At the r2SCAN+DMFT at 600 K level, CrNb₆O₄ (P4/mmm, No. 123) (double counting: following, bands: r2scan, kelvin: 600) shows a magnetic-ion contribution to the states at the poorer edge of the DMFT gap (0 if there is no gap or a wide band sets it) of 0.00 %.

At the r2SCAN+DMFT at 600 K with a fixed double counting level, Cr2AlC MAX phase (P63/mmc) (double counting: fixed, bands: r2scan, kelvin: 600) shows a magnetic-ion contribution to the states at the poorer edge of the DMFT gap (0 if there is no gap or a wide band sets it) of 0.00 %.